Computed values

Calculations on NaIrGe3 (I4mm) with r2SCAN meta-GGA yield a volume of the conventional unit cell of 195.0 Å³, a number of atoms in the cell of 10 and a volume per atom of 19.50 Å³.

Calculations on In3Rh4Nd2 (Cmce) with r2SCAN meta-GGA yield a unit cell volume (Z = 4) of 725.4 Å³.

Calculations on Al3ZnLa (I-4m2) with DFT (PBEsol) yield a cell volume (10 atoms) of 201.5 Å³.

Calculations on Al5Ga2As2Sb5 (R3m) with r2SCAN meta-GGA yield a unit cell volume (hexagonal axes) of 1149 Å³ and a number of formula units Z of 3.